Mg$_5$SSe$_4$ (space group Immm, no. 71), uniaxially strained by +2.4% along [010] / PET-OMat-S (machine-learned potential) / strain-induced change in total energy 3.430 meV per atom / uniaxial normal stress (compression negative) 2.160 GPa
Ti3SiC2 (space group P63/mmc) / r2SCAN+rVV10 / work of adhesion to Ru(0001) (r2SCAN+rVV10) 5.53 J/m² / wetting ratio with the ruthenium (0001) surface calculated using r2SCAN with the rVV10 van der Waals correction 0.858
Hf$_2$TiNi$_2$Pd$_2$As$_4$ (space group Pm, no. 6) / DFT-r2SCAN / DOS at E$_F$ with SOC 0.12 per eV per atom
BaAg$_2$GeS$_4$(100) surface (space group I222, no. 23), film thickness 10.0 Å / optB86b-vdW (remark: doubtful: it includes the strain energy of another functional's geometry) / surface energy 0.5 J/m²
CsBiBr$_4$ (space group P2$_1$/c, no. 14) / r2SCAN+rVV10 / energy above hull (E$_{hull}$) 44 meV per atom / cohesive energy 2.79 eV per atom / mass per unit volume 4.76 g/cm3 / formation energy with SOC -1.189 eV per atom
FeMo$_2$S$_4$ (space group C2/c, no. 15) / r2SCAN shifted to the HSE06 gap / computed excess of the optical onset over the energy gap 0.06 eV / direct absorption edge (α = 10 μm⁻¹) 1.33 eV / direct contribution to the absorption coefficient at 589 nm 25 per μm / ideal solar conversion efficiency of a 0.5 micron thick PV cell without phonon-assisted absorption 30.9 %
GeV2S5 (space group P-4m2) / r2SCAN+rVV10 / cell volume per atom 18 A^3/atom
LiYPdGe (space group F-43m) / HSE12s / computed direct gap E$_g$,dir 0.978 eV
Mg$_5$HfPt$_6$ (space group Cmmm, no. 65) / DFT-r2SCAN / elastic tensor component C$_{44}$ 88.8 GPa / elastic tensor component C$_{55}$ 83.2 GPa / elastic tensor component C$_{66}$ 73.6 GPa
Sr$_2$SnF$_8$ (space group C2/m, no. 12), conduction electrons / r2SCAN + SOC / Seebeck coefficient at 900 K and a carrier concentration of 1e+18 cm⁻³ -603 uV/K / Seebeck coefficient at 900 K and a carrier concentration of 1e+19 cm⁻³ -406 uV/K / Seebeck coefficient at 900 K and a carrier concentration of 1e+20 cm⁻³ -215 uV/K / Seebeck coefficient at 900 K and a carrier concentration of 1e+21 cm⁻³ -68 uV/K
Ba3LiMg4 (space group P4/mmm) / r2SCAN+D3(BJ) / N(E) within ~0.2 eV of E$_F$ 0.859 states/eV per atom
Hg$_2$Ga$_2$S$_3$Se (space group Cm, no. 8), using the In$_2$Ga$_2$S$_3$Se cell parameters / r2SCAN+rVV10 / lowest Γ-point phonon frequency excluding acoustic modes (imaginary reported as negative) 27.11 cm⁻¹